{"compound": "PtAu", "space_group": "R-3m", "method": "DFT (PBE)", "conventional cell volume (hexagonal axes, Z = 3) [Å³]": 100.0}
{"compound": "C11b niobium disilicide", "method": "DFT (r2SCAN)", "unit-cell volume [Å³]": 87.90, "number of atoms in the cell": 6, "volume per atom [Å³]": 14.65}
{"compound": "AgNb2Se4", "space_group": "P3m1", "method": "DFT (r2SCAN)", "unit cell volume (Z = 1) [Å³]": 153.4, "volume per atom [Å³]": 21.91}
{"compound": "HfTaSi4", "space_group": "F222", "method": "PET-OMAD-S (machine-learned potential)", "unit cell volume [Å³]": 360.1, "number of atoms in the cell": 24, "volume per atom [Å³]": 15.00}
{"compound": "Ga3AlP4", "space_group": "P-43m", "method": "DFT (PBEsol)", "volume of the conventional unit cell (8 atoms) [Å³]": 161.5}
{"compound": "HfZr2VN4", "space_group": "P3m1", "method": "N12", "unit cell volume (8 atoms) [Å³]": 85.93, "volume per atom [Å³]": 10.74}
{"compound": "Mn2Pd3Cu", "space_group": "P4/mmm", "method": "DFT (PBEsol)", "remark": "not the ground state", "unit cell volume [Å³]": 83.21, "number of atoms in the cell": 6}
{"compound": "FeWO3F2", "space_group": "Cmcm", "method": "r2SCAN+U", "cell volume V [Å³]": 363.2, "number of atoms in the cell": 28, "volume per atom [Å³]": 12.97}
{"compound": "titanium nitride (TiN)", "space_group": "P63/mmc", "method": "DFT (r2SCAN)", "cell volume (Z = 4) [Å³]": 76.80}
{"compound": "ThVH4", "space_group": "I41/amd", "method": "DFT (r2SCAN)", "unit-cell volume (24 atoms) [Å³]": 243.8}
{"compound": "NbW3S8", "space_group": "Cmcm", "method": "PBE+D3(BJ)", "volume of the unit cell [Å³]": 846.4, "number of atoms in the cell": 48}
{"compound": "wurtzite silicon carbide", "method": "DFT (r2SCAN)", "unit-cell volume (4 atoms) [Å³]": 41.31}
{"compound": "CdCo2Sb2P6O24", "space_group": "R-3", "method": "PET-OMat-S (machine-learned potential)", "volume of the unit cell (hexagonal axes, 105 atoms) [Å³]": 1365}
{"compound": "B1 sodium iodide", "method": "BEEF-vdW", "cell volume (8 atoms) [Å³]": 279.4}
{"compound": "ZrVN2", "space_group": "P-6m2", "method": "DFT (PBE)", "cell volume [Å³]": 41.45, "number of formula units Z": 1}
{"compound": "Mg3ZnTe4", "space_group": "P-43m", "method": "r2SCAN+rVV10", "cell volume V [Å³]": 256.3, "number of formula units Z": 1}
{"compound": "Y2PdTe", "space_group": "R3m", "method": "OFR2", "conventional cell volume (hexagonal axes, 12 atoms) [Å³]": 318.8}
{"compound": "LaNdSe3", "space_group": "Pnma", "method": "r2SCAN+rVV10", "unit cell volume (Z = 4) [Å³]": 547.6}
{"compound": "Gd2Co3Ga9", "space_group": "Cmcm", "method": "PBE+U", "conventional cell volume [Å³]": 901.6, "number of formula units Z": 4}
{"compound": "PSe2S3F", "space_group": "P1", "method": "DFT (LDA)", "remark": "doubtful: it relaxed to a cell whose proportions differ from the given one's by over 8%", "volume of the conventional unit cell [Å³]": 148.0, "number of formula units Z": 1}
{"compound": "rhombohedral chromium(III) chloride", "method": "r2SCAN+rVV10", "volume of the unit cell (hexagonal axes) [Å³]": 530.2, "number of formula units Z": 6}
{"compound": "TaWCr2P4", "space_group": "Amm2", "method": "DFT (r2SCAN)", "unit cell volume (16 atoms) [Å³]": 219.2}
{"compound": "NiAuPd3Al", "space_group": "P-6m2", "method": "EAM (force field)", "unit cell volume (Z = 1) [Å³]": 91.46}
{"compound": "Li2ClF", "space_group": "P4/mmm", "method": "DFT (r2SCAN)", "volume of the unit cell [Å³]": 51.43, "number of formula units Z": 1}